Q: What does SevenNet-l3i5+D3(BJ) (machine-learned potential) give for rhombohedral Al1 Ga1 In2 S6 (R3, #146)?
A: The volume of the unit cell (hexagonal axes) is 593.6 Å³ and the number of formula units Z is 3.

Q: What does r²SCAN give for tetragonal Ga1 Na1 S2 (I-42d, #122)?
A: The unit-cell volume is 364.0 Å³ and the number of formula units Z is 4.

Task: estimate the GGA-PBEsol result for monoclinic Br1 Cl1 I2 In4 (Cm, #8).
Answer: cell volume V 601.7 Å³, number of formula units Z 2 and volume per atom 37.61 Å³

Task: estimate the r²SCAN result for monoclinic As3 Sb1 Si2 Zn2 (C2, #5).
Answer: conventional cell volume 366.0 Å³ and number of formula units Z 2

Task: estimate the r²SCAN result for triclinic Cd1 Mg1 O5 Zn3 (P1, #1).
Answer: cell volume V (10 atoms) 126.3 Å³

Task: estimate the r2SCAN-L result for cubic Se8 Ti1 Zr3 (P-43m, #215).
Answer: volume of the unit cell (12 atoms) 282.3 Å³

Task: estimate the GGA-PBEsol result for MgZn4S3Se2 (I-4m2).
Answer: volume of the unit cell 422.1 Å³ and number of formula units Z 2

Task: estimate the HSE result for Ge3Si (I-42d).
Answer: conventional cell volume 354.2 Å³ and number of formula units Z 4